DFT results

r²SCAN predicts that Zr<sub>6</sub>NiAu<sub>2</sub> in P-62m has a bulk resistivity times mean free path along the axis where the product is largest of 23.9 ×10⁻¹⁶ Ω m².

r²SCAN gives Nb3MnC in P4/nmm a net spin moment of 0.00 μB/atom.

r2SCAN+rVV10 gives Li2MgSnSe4 in P2/m a D<sub>calc</sub> of 4.75 g cm⁻³, a decomposition energy ΔE<sub>d</sub> (compound minus competing phases) of 27 meV atom⁻¹ and an atomisation energy per atom of 3.48 eV atom⁻¹. As measured, Li2MgSnSe4 (orthorhombic) has a density of 3.867 g/cm³ (calculated from X-ray cell).

r2SCAN+rVV10 shifted to the HSE06 gap gives CsRbPtS<sub>2</sub> in Imm2 a calculated excess of the optical onset over the energy gap of 0.56 eV, a direct absorption onset at α = 10 μm⁻¹ of 3.53 eV, a coefficient of direct absorption for 589 nm light of 0.00 per μm and an ideal solar cell efficiency for a 0.5 μm thick absorber with direct absorption only of 4.1 %.

HSEsol gives MoCoRh<sub>5</sub>Pb in Pmmm a density of states N(E) averaged over approximately E<sub>F</sub> ± 0.2 eV of 0.428 states/eV per atom.

GGA-PBEsol predicts that Cd<sub>4</sub>Cu<sub>2</sub>S<sub>5</sub>O in C2/m has a shortest S–neighbor distance in the first coordination shell of 2.270 angstrom and a longest S–X distance (X = first-shell neighbor) of 2.294 angstrom.

r2SCAN+SOC predicts that electron carriers in CaSn<sub>2</sub>S<sub>3</sub> in I4/mmm (remark: The undoped crystal's own electrons and holes change the coefficient by 10 μV/K or more up to 10¹⁹ per cm³ at 600 K and up to 10¹⁹ at 900 K, and the second set's often at heavier doping and lower temperature too. Those values, of which some even have their sign reversed, hang on the gap, and on giving electrons and holes the same relaxation time. r2SCAN usually makes a gap too narrow. HSE06 gives these bands a gap of 0.47 eV) has a max. power factor/τ (Seebeck magnitude ≥ 100 μV/K, T = 900 K) of 38 ×10¹⁰ W/(m K² s).

PET-OMAD-S (machine-learned potential) predicts that Ba<sub>2</sub>CaS<sub>3</sub> in P-3m1 has a B<sub>0</sub> of 48 GPa.